Calculated properties

LaGe3 in R-3m, no. 166 by r²SCAN => ρ 6.75 g/cc, formation energy ΔEcp relative to the most competing phases 98 meV atom⁻¹, cohesive energy 4.36 eV/atom, D(EF) 0.43 per eV per atom
B2 TaW by PET-OMAD-S (machine-learned potential) => polycrystalline shear wave velocity 1.795 km/s, elastic-constant Debye temperature TD 236.9 K
GaAlN2 in P3m1, no. 156, (11-20)-plane biaxial strain: +2% by GGA-PBEsol => a 3.187 Å, lattice parameter c 5.202 Å, ρ 4.600 g/cc, ⟨dNN⟩ 1.927 Å, shortest Ga–neighbor distance in the first coordination shell 1.948 Å, d_max from Ga to its first coordination shell 1.989 Å
CaAl2Se4 in R-3m by r²SCAN+rVV10 => ρ 3.79 g/cc, formation energy ΔEcp relative to the most competing phases 98 meV atom⁻¹, cohesive energy 4.23 eV/atom
GaAlPSb in Pmm2, no. 25, ε_[010] = -2.4%, uniaxial by GGA-PBEsol => bulk elastic modulus 70 GPa
KLiWO4 in P6_3, no. 173 by r²SCAN+rVV10 => ρ 4.12 g/cc, formation energy ΔEcp relative to the most competing phases 28 meV atom⁻¹, cohesive energy 5.58 eV/atom
Zn2SSe in P-4m2 by GGA-PBEsol => volume 20.8 A^3/atom
Cs3AsS3 in P2_13, no. 198 by HSEsol => net magnetization 0.00 μB per atom
Y2ZnS4 thiospinel by r²SCAN => net magnetization 0.00 μB per atom
Ba2ZnSi3 in Imm2, no. 44 by r²SCAN+rVV10 => ρ 4.59 g/cc, cohesive energy 3.94 eV/atom, D(EF) 0.31 per eV per atom
LiBaLuSe3 in Cmcm, no. 63 by r²SCAN+rVV10 => LTC in the direction of easiest heat flow at 300 K from the phonon Boltzmann equation at the r2SCAN level 3.23 W/(m·K)
K4CaSb2 in R-3m, no. 166 by GGA-PBE => ρ 2.07 g/cc, formation energy ΔEcp relative to the most competing phases 175 meV atom⁻¹, cohesive energy 1.95 eV/atom